{"formula": "Rh5Ir6Cu", "sg": "Immm, #71", "xc": "r2SCAN", "ħω_p [eV]": 4.59, "√⟨v_F²⟩ [×10⁵ m/s]": 3.05, "ρλ [×10⁻¹⁶ Ω m²]": 8.02, "lowest Drude plasma frequency [eV]": 4.16, "Drude plasma energy (maximum over directions) [eV]": 4.80, "best-axis ρλ [×10⁻¹⁶ Ω m²]": 7.50}
{"formula": "Ti5W4Ir", "sg": "P4/mmm", "xc": "PBEsol", "V/N [Å³ per atom]": 15.3}
{"formula": "V2Al3", "sg": "P4/m, #83", "xc": "r2SCAN", "formation enthalpy [eV per atom]": -0.26}
{"formula": "CuAl3As2Se2", "sg": "P-4m2", "xc": "r2SCAN with the gap of HSE06, with independent particles", "largest principal refractive index at 1550 nm": 2.71}
{"formula": "Li2Ca2Si5O13", "sg": "P-1", "xc": "DD-r2SCANH", "energy by which the lowest direct gap exceeds the band gap with the DD-r2SCANH functional [eV]": 0.01}
{"formula": "Li2AuCu3", "sg": "P4/mmm, #123", "xc": "r2SCAN", "D(E) averaged from about 0.2 eV below to about 0.2 eV above EF [states/eV per atom]": 0.285}
{"formula": "PdCuSi2", "sg": "P4/mmm, #123", "xc": "r2SCAN", "remark": "doubtful", "average band velocity magnitude at EF [10⁵ m/s]": 8.094}
{"formula": "(10-1) Y2FeCrO6 surface", "sg": "P2_1/c, #14", "xc": "r2SCAN+U", "surface energy per unit area [J m⁻²]": 1.63}